According to r²SCAN, InNbO4 [Pnc2] (at 300 K) has a phonon frequency below which 50% of the heat is carried for a grain size of 100 nm of 89 cm-1 and a phonon frequency below which 90% of the heat is carried for a grain size of 100 nm of 240 cm-1.
At the r²SCAN level, La2Fe2O3S2 [I4/mmm, tetragonal] (temp. 300 K) shows a phonon frequency below which 50% of the heat is carried for a grain size of 100 nm of 104 cm-1 and a phonon frequency below which 90% of the heat is carried for a grain size of 100 nm of 377 cm-1.
According to r2SCAN+U, Mg2VO3 [P-3m1] (at 300 K) has a phonon frequency below which 50% of the heat is carried for a grain size of 100 nm of 222 cm-1 and a phonon frequency below which 90% of the heat is carried for a grain size of 100 nm of 369 cm-1.
According to r²SCAN, Cu3NbTe2S2 [Cmm2, orthorhombic] (temp. 600 K) has a phonon frequency below which 50% of the heat is carried for a grain size of 100 nm of 43 cm-1 and a phonon frequency below which 90% of the heat is carried for a grain size of 100 nm of 68 cm-1.
At the r²SCAN level, Pb2UTeO8 [P2_1/c, monoclinic] (temp. 600 K) shows a phonon frequency below which 50% of the heat is carried for a grain size of 100 nm of 48 cm-1 and a phonon frequency below which 90% of the heat is carried for a grain size of 100 nm of 418 cm-1.
According to r²SCAN, cubic Na2WO4 (temp. 600 K) has a phonon frequency below which 50% of the heat is carried for a grain size of 100 nm of 59 cm-1 and a phonon frequency below which 90% of the heat is carried for a grain size of 100 nm of 372 cm-1.
At the r²SCAN level, EuSnF7 [P21] (at 300 K) shows a phonon frequency below which 50% of the heat is carried for a grain size of 100 nm of 74 cm-1 and a phonon frequency below which 90% of the heat is carried for a grain size of 100 nm of 409 cm-1.
At the r2SCAN+rVV10 level, Ba2SnSe3F2 [Pnma] (at 300 K) shows a phonon frequency below which 50% of the heat is carried for a grain size of 100 nm of 44 cm-1 and a phonon frequency below which 90% of the heat is carried for a grain size of 100 nm of 106 cm-1.